CoNiCu3 [Cm] by MACE-MPA-0 (machine-learned potential) => cell volume V (Z = 6) 349.1 Å³
LuIn$_2$AuO$_6$ [#2] by vdW-DF-cx => volume of the conventional unit cell 129.0 Å³, number of atoms in the cell 10